{"formula": "C6H6N2O8U", "sg": "Pc", "xc": "r²SCAN+rVV10", "magnetic moment [μB/atom]": 0.00}
{"formula": "amorphous Hf71Al19Zr10 oxide", "xc": "r²SCAN+rVV10", "remark": "a learned potential made the glass", "harmonic phonon specific heat at 500 K [kJ/(kg K)]": 0.372, "harmonic phonon specific heat at 600 K [kJ/(kg K)]": 0.386}
{"formula": "InRhAu2", "sg": "P4/mmm", "case": "(1 1 0)-oriented surface", "xc": "DFT-r2SCAN", "work function φ [eV]": 4.79}
{"formula": "Mg2Ag2In", "sg": "P4/mbm", "case": "Zn substituting for In, 1 in 6", "xc": "r²SCAN+D3(BJ)-ATM", "remark": "doubtful", "density of states within about 0.4 eV of the Fermi energy [states/eV per atom]": 0.245}
{"formula": "ordered Mg0.5Hg0.5Te", "sg": "I-42d", "case": "H interstitial defect", "xc": "DD-RSH-CAM", "(+1/-1) transition level above the valence band [eV]": 1.38, "(+1/-1) transition level below the conduction band [eV]": 0.64}
{"formula": "ZrSi2O6", "sg": "C2/c", "case": "holes", "xc": "r²SCAN + SOC", "900 K Seebeck coefficient when doped to 1e+18 carriers per cubic centimeter [μV K⁻¹]": 833, "900 K Seebeck coefficient when doped to 1e+19 carriers per cubic centimeter [μV K⁻¹]": 635, "900 K Seebeck coefficient when doped to 1e+20 carriers per cubic centimeter [μV K⁻¹]": 436, "900 K Seebeck coefficient when doped to 1e+21 carriers per cubic centimeter [μV K⁻¹]": 238}
{"formula": "ZnCaO2", "sg": "Pnma", "case": "Ag substitutional on Ca, on 1 of 8 sublattice sites", "xc": "DFT (LDA)", "cell spin magnetic moment [μB]": 0.986, "largest atomic spin magnetic moment [μB]": 0.312}
{"formula": "ordered Sc0.4In0.2Al0.4N", "sg": "C2/m", "xc": "DFT-HSE06", "formation energy from the elements [eV atom⁻¹]": -1.19}
{"formula": "NaNbO3", "sg": "Pm-3m", "xc": "DFT-r2SCAN", "formation energy from the elements [eV atom⁻¹]": -2.71, "experiment": "NaNbO3 (Pbcm): formation enthalpy -1315.9 kJ/mol (298 K)"}
{"formula": "Co4PtPd2Ni3", "sg": "P4mm", "case": "at 15 GPa", "xc": "DFT-HSE06", "calculated electronic band gap [eV]": 0.00}
{"formula": "Sc2MnRh9", "sg": "P4/mmm", "xc": "DFT-r2SCAN", "Mn NQCC (absolute value) [MHz]": 2.57, "highest-frequency Mn NQR line [MHz]": 0.715}
{"formula": "AlCo2Y", "sg": "Pmma", "xc": "DFT-r2SCAN", "average imaginary part of the interband relative permittivity (800–2500 nm)": 41}
{"formula": "ZnBa2F6", "sg": "I4/mmm", "case": "S substitutional on F, Wyckoff 4c, x = 0, y = 0.5, z = 0", "xc": "r²SCAN with HSE06 band edges", "remark": "further charges may be stable", "zero-phonon line energy E_ZPL for capture of an electron by the defect with charge 0 [eV]": 4.78, "relaxation energy E_rel (electron capture, initial charge 0) [eV]": 1.56, "average phonon energy for electron capture in charge state 0 [meV]": 36, "Huang–Rhys factor S (lower bound, electron capture, q = 0)": 43.3, "photoluminescence peak energy for radiative recombination of a conduction-band electron with the defect in charge state 0 [eV]": 3.23}
{"formula": "BaTi4O9 (BT4)", "sg": "Pmmn", "case": "C substitutional on O, site multiplicity 2, Wyckoff letter b, coordinates 0.25, 0.75, 0.16", "xc": "r²SCAN with HSE06 band edges", "remark": "further charges may be stable", "ZPL energy for hole capture by the -2 charge state [eV]": 2.87, "lattice relaxation energy for hole capture by the -2 charge state [eV]": 0.81, "mean phonon energy ħω for hole capture at q = -2 [meV]": 74, "lower limit on the Huang–Rhys factor for hole capture by a center of charge -2": 10.9, "classical barrier for nonradiative hole capture in charge state -2 [eV]": 1.32, "peak emission energy E_em for hole capture at charge -2 (if radiative) [eV]": 2.06}
{"formula": "Na3BaGe3", "sg": "P63/m", "xc": "DFT-r2SCAN", "magnetic moment [μB/atom]": 0.00}
{"formula": "PtTi3", "sg": "Pm-3n", "case": "+1.5% [001]/[110] shear strain", "xc": "PET-OMat-S (machine-learned potential)", "softest optical mode frequency at q = 0 (negative if unstable) [1/cm]": 112.2}
{"formula": "C11H9CeN2O7", "sg": "P-1", "xc": "r²SCAN+rVV10", "average net Bader charge per N atom [e]": -1.34, "average net Bader charge per H atom [e]": 0.27, "average net Bader charge per Ce atom [e]": 2.29, "average net Bader charge per C atom [e]": 0.63, "average net Bader charge per O atom [e]": -1.28}
{"formula": "Cd2BiAg3O6", "sg": "C2/m", "case": "Cd vacancy, assuming phase equilibrium with the bulk decomposition products", "xc": "r²SCAN with HSE06 band edges", "formation energy at the VBM for charge state 0 [eV]": 4.51}
{"formula": "NaCaMn3Si5O14(OH)", "sg": "P-1", "xc": "r²SCAN+U", "average net Bader charge per Na atom [e]": 0.89, "average net Bader charge per Ca atom [e]": 1.64, "average net Bader charge per Mn atom [e]": 1.58, "average net Bader charge per H atom [e]": 0.65, "average net Bader charge per Si atom [e]": 3.32, "average net Bader charge per O atom [e]": -1.63}
{"formula": "LaTaB4", "sg": "P6/mmm", "xc": "DFT-r2SCAN", "average imaginary part of the interband relative permittivity (800–2500 nm)": 32}
{"formula": "ordered Sn0.75Ge0.25O2", "sg": "P-4m2", "case": "+2% biaxial strain parallel to (110), zero out-of-plane strain", "xc": "rigid-ion Morse (force field)", "E_strain [meV atom⁻¹]": 11.64, "mean biaxial stress (tension positive) [GPa]": 7.168}
{"formula": "α-gallium orthoarsenate", "xc": "DFT-r2SCAN", "Ga-projected ⟨ω_ph⟩ [1/cm]": 246, "As-projected ⟨ω_ph⟩ [1/cm]": 334, "O-projected ⟨ω_ph⟩ [1/cm]": 485}
{"formula": "pseudowollastonite-type strontium metagermanate", "sg": "C2/c", "case": "CB electrons", "xc": "r²SCAN + SOC", "600 K Seebeck coefficient when doped to 1e+18 carriers per cubic centimeter [μV K⁻¹]": -481, "600 K Seebeck coefficient when doped to 1e+19 carriers per cubic centimeter [μV K⁻¹]": -286, "600 K Seebeck coefficient when doped to 1e+20 carriers per cubic centimeter [μV K⁻¹]": -116}
{"formula": "Fe2Ba2LiN3", "sg": "C2/c", "xc": "DFT-HSE06", "ε_∞": 7.06, "refractive index n": 2.66, "birefringence Δn": 0.437, "reflectance R (hν < E_g)": 0.205, "α_e [Å³ per formula unit]": 21.9}
{"formula": "Mg2VF6", "sg": "P42/mnm", "xc": "r²SCAN+U", "avg. on-site spring constant k of Mg [N/m]": 192, "avg. on-site spring constant k of V [N/m]": 269, "avg. on-site spring constant k of F [N/m]": 127}
{"formula": "Ni5Sc4Sr", "sg": "P4/mmm", "xc": "DFT-r2SCAN", "bandwidth of hyperbolic dispersion [eV]": 0.00, "average imaginary part of the interband relative permittivity (800–2500 nm)": 33}
{"formula": "NaAl(SO4)2", "sg": "C2/m", "xc": "r²SCAN shifted to the HSE06 gap", "photon energy at which the direct absorption coefficient reaches 1 μm⁻¹ [eV]": 9.20, "calculated absorption onset relative to the band gap [eV]": 1.40, "photon energy at which the direct absorption coefficient reaches 10 μm⁻¹ [eV]": 9.78, "direct absorption coefficient at 589 nm [per μm]": 0.00, "η_max of an ideal 0.5 μm thick solar cell (direct transitions only) [%]": 0.0}
{"formula": "InAg2F5", "sg": "Cmcm", "case": "(010) biaxial strain, ε = +1%", "xc": "DFT-r2SCAN", "lattice parameter a [Å]": 4.274, "b-axis lattice constant [Å]": 12.48, "lattice constant c [Å]": 10.48, "D_calc [g/cc]": 5.059, "average distance from each atom to its closest neighbor [Å]": 2.134, "shortest bond length from F to its first coordination sphere [Å]": 2.042}
{"formula": "ordered Ge0.25Si0.75", "sg": "P-4m2", "case": "CB electrons", "xc": "PBEsol on HSE06 bands", "DOS effective mass including valley degeneracy at room temperature [m0]": 0.36, "band-edge effective density of states at room temperature [×10¹⁹ per cm³]": 0.55, "modeled Seebeck coefficient at a carrier concentration of 1 × 10¹⁸ cm⁻³ and 300 K [μV K⁻¹]": -290, "calculated maximum power factor S²σ at room temperature [μW/(cm K²)]": 35, "ε_∞": 12.2, "static dielectric constant ε_0": 12.2}
{"formula": "In3VO6", "sg": "Ia-3", "case": "temperature: 300", "xc": "r²SCAN+U", "four-phonon contribution to the total scattering rate of heat-carrying phonons at room temperature (BTE, r2SCAN+U) [%]": 2.1, "r2SCAN+U BTE phonon MFP at 50% thermal conductivity accumulation at room temperature [nm]": 4.7}
{"formula": "NiMnN2", "sg": "I-42d", "xc": "r²SCAN+rVV10", "formation energy from the elements [eV atom⁻¹]": -0.14}
{"formula": "Cr2Zn5N7", "sg": "Cc", "xc": "DFT-r2SCAN", "cell volume per atom [Å^3/atom]": 11.3}